When YCo2Sb2 [I4/mmm, tetragonal] is calculated with r2SCAN meta-GGA, the volume magnetization μ0M is 0.21 T and the degree of spin polarisation at the Fermi energy is -2 %.
When ScNi3Si2 [C2/m, monoclinic] is calculated with r2SCAN meta-GGA, the volume magnetization μ0M is 0.034 T and the degree of spin polarisation at the Fermi energy is 5 %.
When Ba4In3Sn [Pmm2, orthorhombic] is calculated with r2SCAN meta-GGA, the volume magnetization μ0M is 0.022 T and the degree of spin polarisation at the Fermi energy is -15 %.
When Co3Rh [Pm-3m, cubic] is calculated with r2SCAN meta-GGA, the volume magnetization μ0M is 1.69 T and the degree of spin polarisation at the Fermi energy is -61 %.
When Ba6Si2Sb [Immm, orthorhombic] is calculated with r2SCAN meta-GGA, the volume magnetization μ0M is 0.019 T and the degree of spin polarisation at the Fermi energy is -8 %.
We ran r2SCAN+U+rVV10 on CuMnI4 [I-4, tetragonal] and found that its volume magnetization μ0M is 0.22 T and its degree of spin polarisation at the Fermi energy is 100 %.
When CrFeIr6 [P-6m2, hexagonal] is calculated with r2SCAN meta-GGA, the volume magnetization μ0M is 0.10 T and the degree of spin polarisation at the Fermi energy is 28 %.
We ran r2SCAN+rVV10 on Ba2SrIr [Cmcm, orthorhombic] and found that its volume magnetization μ0M is 0.014 T and its degree of spin polarisation at the Fermi energy is -3 %.
When Yb2OS2 [P21/c] is calculated with r2SCAN meta-GGA, the volume magnetization μ0M is 0.25 T and the degree of spin polarisation at the Fermi energy is -80 %.
We ran r2SCAN meta-GGA on La6Pt2AuN [P2_1/c, monoclinic] and found that its volume magnetization μ0M is 0.042 T and its degree of spin polarisation at the Fermi energy is -5 %.
We ran r2SCAN meta-GGA on Cr2AsSe [P-6m2, hexagonal] and found that its volume magnetization μ0M is 1.13 T and its degree of spin polarisation at the Fermi energy is 98 %.
We ran r2SCAN+U+rVV10 on RbCaTiBr6 [C2/c, monoclinic] and found that its volume magnetization μ0M is 0.037 T.
We ran r2SCAN meta-GGA on CoRuP [P4/nmm, tetragonal] and found that its volume magnetization μ0M is 0.61 T and its degree of spin polarisation at the Fermi energy is -42 %.
We ran r2SCAN meta-GGA on CrNi3Pt4 [I4/mmm, tetragonal] and found that its volume magnetization μ0M is 0.023 T and its degree of spin polarisation at the Fermi energy is -54 %.
When LiCuNpO4 [Imma, orthorhombic] is calculated with r2SCAN meta-GGA, the volume magnetization μ0M is 0.13 T and the degree of spin polarisation at the Fermi energy is 91 %.
We ran r2SCAN meta-GGA on Li2Cu2F5 [P2_1/m, monoclinic] and found that its volume magnetization μ0M is 0.12 T and its degree of spin polarisation at the Fermi energy is -100 %.
We ran r2SCAN+U on Rb2CoPu3O12 [P-1, triclinic] and found that its volume magnetization μ0M is 0.37 T.
We ran r2SCAN meta-GGA on Y4Mg5 [I4/mmm, tetragonal] and found that its volume magnetization μ0M is 0.045 T and its degree of spin polarisation at the Fermi energy is 34 %.
We ran r2SCAN+rVV10 on RbCuAuBr6 [P1, triclinic] and found that its volume magnetization μ0M is 0.041 T.
We ran r2SCAN meta-GGA on MnNi5 [Cmmm, orthorhombic] and found that its volume magnetization μ0M is 1.24 T and its degree of spin polarisation at the Fermi energy is -50 %.
We ran r2SCAN meta-GGA on Cr3Mn [P4/mmm, tetragonal] and found that its volume magnetization μ0M is 0.19 T and its degree of spin polarisation at the Fermi energy is 40 %.
We ran r2SCAN+rVV10 on FrEuSb [P4/nmm] and found that its volume magnetization μ0M is 0.59 T.
When CuRhO3 [Cmmm, orthorhombic] is calculated with r2SCAN meta-GGA, the volume magnetization μ0M is 0.18 T and the degree of spin polarisation at the Fermi energy is -71 %.
We ran r2SCAN meta-GGA on La4IrGe3 [Pmm2] and found that its volume magnetization μ0M is 0.046 T and its degree of spin polarisation at the Fermi energy is 10 %.
When KGeF6 [R-3m, rhombohedral] is calculated with r2SCAN meta-GGA, the volume magnetization μ0M is 0.10 T and the degree of spin polarisation at the Fermi energy is -100 %.
When Ni3Rh2 [I4/mmm, tetragonal] is calculated with r2SCAN meta-GGA, the volume magnetization μ0M is 0.86 T and the degree of spin polarisation at the Fermi energy is -58 %.
When Fe5O3F7 [C2, monoclinic] is calculated with r2SCAN+U, the volume magnetization μ0M is 0.20 T.
When Cs2Ce2US6 [C2/m] is calculated with r2SCAN+rVV10, the volume magnetization μ0M is 0.13 T.
When Zr5FeSb2 [I4/mcm, tetragonal] is calculated with r2SCAN meta-GGA, the volume magnetization μ0M is 0.19 T and the degree of spin polarisation at the Fermi energy is 26 %.
When ordered LaIn0.75Ga0.25 [Pmm2, orthorhombic] is calculated with r2SCAN meta-GGA, the volume magnetization μ0M is 0.025 T and the degree of spin polarisation at the Fermi energy is 28 %.
When ordered Rb1.5Li0.5CuBr4 [P-3m1, trigonal] is calculated with r2SCAN+rVV10, the volume magnetization μ0M is 0.054 T and the degree of spin polarisation at the Fermi energy is -100 %.
We ran r2SCAN meta-GGA on Fe4RhPt [Cmmm] and found that its volume magnetization μ0M is 2.02 T and its degree of spin polarisation at the Fermi energy is -68 %.